Computed values

C10H10N4 (space group #2) was studied in r2SCAN+rVV10 shifted to the HSE06 gap, where its static refractive index n(0) equals 1.86, its electronic part of the relative permittivity (ε_el) equals 3.45, its real part of the complex refractive index at 589 nm equals 1.93, its long-wavelength refractive-index anisotropy equals 0.514, its optical birefringence at 589 nm equals 0.598 and its Abbe's number equals 15. DySBr (space group #59) was studied in r2SCAN+rVV10 shifted to the HSE06 gap, where its static refractive index n(0) equals 2.12, its electronic part of the relative permittivity (ε_el) equals 4.50, its real part of the complex refractive index at 589 nm equals 2.21, its long-wavelength refractive-index anisotropy equals 0.116, its optical birefringence at 589 nm equals 0.153 and its Abbe's number equals 18. Within r2SCAN+rVV10 shifted to the HSE06 gap, C4H8AgNO3S2 (space group P21/c) is found to have a static refractive index n(0) of 1.80, an electronic part of the relative permittivity (ε_el) of 3.23, a real part of the complex refractive index at 589 nm of 1.84, a long-wavelength refractive-index anisotropy of 0.106, an optical birefringence at 589 nm of 0.127 and an Abbe's number of 28. Within r2SCAN shifted to the HSE06 gap, Ba2Ti3Ir4O18 (space group P21/c) is found to have a static refractive index n(0) of 3.20, an electronic part of the relative permittivity (ε_el) of 10.2, a real part of the complex refractive index at 589 nm of 3.87, a long-wavelength refractive-index anisotropy of 1.079, an optical birefringence at 589 nm of 3.294 and an energy at which direct absorption first reaches 1 per micrometre of 1.52 eV. BaB12H12 (space group P31c) was studied in r2SCAN shifted to the HSE06 gap, where its static refractive index n(0) equals 1.77, its electronic part of the relative permittivity (ε_el) equals 3.12, its real part of the complex refractive index at 589 nm equals 1.79, its long-wavelength refractive-index anisotropy equals 0.002, its optical birefringence at 589 nm equals 0.002 and its Abbe's number equals 39. Within r2SCAN+rVV10 shifted to the HSE06 gap, CsRb2KCl4 (space group #10) is found to have a static refractive index n(0) of 1.55, an electronic part of the relative permittivity (ε_el) of 2.41, a real part of the complex refractive index at 589 nm of 1.57, a long-wavelength refractive-index anisotropy of 0.001, an optical birefringence at 589 nm of 0.001 and an Abbe's number of 50. Th3Sb4 (space group #220) was studied in r2SCAN+rVV10 shifted to the HSE06 gap, where its static refractive index n(0) equals 5.02, its electronic part of the relative permittivity (ε_el) equals 25.2, its real part of the complex refractive index at 589 nm equals 4.81, its energy at which direct absorption first reaches 1 per micrometre equals 0.63 eV, its calculated optical absorption onset relative to E_g equals 0.39 eV and its energy at which direct absorption first reaches 10 per micrometre equals 0.95 eV. Ca6N3Br2F (space group P-3m1) was studied in r2SCAN shifted to the HSE06 gap, where its static refractive index n(0) equals 2.09, its electronic part of the relative permittivity (ε_el) equals 4.35, its real part of the complex refractive index at 589 nm equals 2.18, its long-wavelength refractive-index anisotropy equals 0.030, its optical birefringence at 589 nm equals 0.030 and its Abbe's number equals 15. Within r2SCAN shifted to the HSE06 gap, Li2Ca2US6 (space group #12) is found to have a static refractive index n(0) of 2.30, an electronic part of the relative permittivity (ε_el) of 5.30, a real part of the complex refractive index at 589 nm of 2.50, a long-wavelength refractive-index anisotropy of 0.087, an optical birefringence at 589 nm of 0.110 and an energy at which direct absorption first reaches 1 per micrometre of 2.59 eV. Within r2SCAN+U shifted to the HSE06 gap, SrCaCr(PO4)2 (space group #2) is found to have a static refractive index n(0) of 1.68, an electronic part of the relative permittivity (ε_el) of 2.83, a real part of the complex refractive index at 589 nm of 1.70, a long-wavelength refractive-index anisotropy of 0.020, an optical birefringence at 589 nm of 0.023 and an Abbe's number of 63. RbGd(SeO4)2 (space group #12) was studied in r2SCAN shifted to the HSE06 gap, where its static refractive index n(0) equals 1.61, its electronic part of the relative permittivity (ε_el) equals 2.60, its real part of the complex refractive index at 589 nm equals 1.63, its long-wavelength refractive-index anisotropy equals 0.028, its optical birefringence at 589 nm equals 0.029 and its Abbe's number equals 53. Within r2SCAN shifted to the HSE06 gap, SrSO4 (space group #181) is found to have a static refractive index n(0) of 1.53, an electronic part of the relative permittivity (ε_el) of 2.33, a real part of the complex refractive index at 589 nm of 1.54, a long-wavelength refractive-index anisotropy of 0.032, an optical birefringence at 589 nm of 0.033 and an Abbe's number of 80. Measurements on SrSO4 (celestite, Pnma) find a size of the birefringence of 0.009 (single crystal, at 589 nm). Measurements on SrSO4 (phase not stated) find a refractive index of 1.622 (orthorhombic). Within r2SCAN shifted to the HSE06 gap+SOC, Cs2LaBiS4 (space group #10) is found to have a static refractive index n(0) of 2.47, an electronic part of the relative permittivity (ε_el) of 6.11, a real part of the complex refractive index at 589 nm of 2.75, a long-wavelength refractive-index anisotropy of 0.180, an optical birefringence at 589 nm of 0.297 and an energy at which direct absorption first reaches 1 per micrometre of 2.46 eV. ilmenite-type MnSnO3 (space group R-3) was studied in r2SCAN+U shifted to the HSE06 gap, where its static refractive index n(0) equals 1.97, its electronic part of the relative permittivity (ε_el) equals 3.89, its real part of the complex refractive index at 589 nm equals 2.02, its long-wavelength refractive-index anisotropy equals 0.045, its optical birefringence at 589 nm equals 0.051 and its energy at which direct absorption first reaches 1 per micrometre equals 3.09 eV. Within r2SCAN shifted to the HSE06 gap, Bi(BF4)3 (space group #176) is found to have a static refractive index n(0) of 1.45, an electronic part of the relative permittivity (ε_el) of 2.11, a real part of the complex refractive index at 589 nm of 1.46, a long-wavelength refractive-index anisotropy of 0.001, an optical birefringence at 589 nm of 0.001 and an Abbe's number of 75. CsNa5Sb2 (space group #71) was studied in r2SCAN+rVV10 shifted to the HSE06 gap, where its static refractive index n(0) equals 2.63, its electronic part of the relative permittivity (ε_el) equals 6.93, its real part of the complex refractive index at 589 nm equals 3.06, its long-wavelength refractive-index anisotropy equals 0.039, its optical birefringence at 589 nm equals 0.313 and its energy at which direct absorption first reaches 1 per micrometre equals 0.78 eV. NaLi2NpCl6 (space group R3) was studied in r2SCAN shifted to the HSE06 gap, where its static refractive index n(0) equals 1.68, its electronic part of the relative permittivity (ε_el) equals 2.83, its real part of the complex refractive index at 589 nm equals 1.70, its long-wavelength refractive-index anisotropy equals 0.005, its optical birefringence at 589 nm equals 0.008 and its Abbe's number equals 45. Sr8Bi4OF2 (space group #139) was studied in r2SCAN+rVV10 shifted to the HSE06 gap, where its static refractive index n(0) equals 2.78, its electronic part of the relative permittivity (ε_el) equals 7.74, its real part of the complex refractive index at 589 nm equals 3.34, its long-wavelength refractive-index anisotropy equals 0.106, its optical birefringence at 589 nm equals 0.155 and its energy at which direct absorption first reaches 1 per micrometre equals 1.58 eV. Rb2PuO2Br4 (space group #12) was studied in r2SCAN+rVV10 shifted to the HSE06 gap, where its static refractive index n(0) equals 1.83, its electronic part of the relative permittivity (ε_el) equals 3.34, its real part of the complex refractive index at 589 nm equals 1.94, its long-wavelength refractive-index anisotropy equals 0.087, its optical birefringence at 589 nm equals 0.219 and its energy at which direct absorption first reaches 1 per micrometre equals 2.37 eV. Within r2SCAN shifted to the HSE06 gap, K2Na2Nd4Nb2O13 (space group #15) is found to have a static refractive index n(0) of 1.89, an electronic part of the relative permittivity (ε_el) of 3.57, a real part of the complex refractive index at 589 nm of 1.92, a long-wavelength refractive-index anisotropy of 0.012, an optical birefringence at 589 nm of 0.014 and an Abbe's number of 38. Within r2SCAN shifted to the HSE06 gap, La2Hf2O5Se2 (space group #139) is found to have a static refractive index n(0) of 2.27, an electronic part of the relative permittivity (ε_el) of 5.16, a real part of the complex refractive index at 589 nm of 2.37, a long-wavelength refractive-index anisotropy of 0.029, an optical birefringence at 589 nm of 0.044 and an Abbe's number of 18. TlPuBr4 (space group #12) was studied in r2SCAN+rVV10 shifted to the HSE06 gap, where its static refractive index n(0) equals 1.89, its electronic part of the relative permittivity (ε_el) equals 3.59, its real part of the complex refractive index at 589 nm equals 1.94, its long-wavelength refractive-index anisotropy equals 0.092, its optical birefringence at 589 nm equals 0.100 and its Abbe's number equals 28. Within r2SCAN+U+rVV10 shifted to the HSE06 gap, MgMn3I8 (space group #166) is found to have a static refractive index n(0) of 2.14, an electronic part of the relative permittivity (ε_el) of 4.59, a real part of the complex refractive index at 589 nm of 2.22, a long-wavelength refractive-index anisotropy of 0.052, an optical birefringence at 589 nm of 0.063 and an Abbe's number of 20. Cd5TeS4 (space group #119) was studied in r2SCAN+rVV10 shifted to the HSE06 gap, where its static refractive index n(0) equals 2.42, its electronic part of the relative permittivity (ε_el) equals 5.84, its real part of the complex refractive index at 589 nm equals 2.59, its long-wavelength refractive-index anisotropy equals 0.001, its optical birefringence at 589 nm equals 0.140 and its energy at which direct absorption first reaches 1 per micrometre equals 1.49 eV.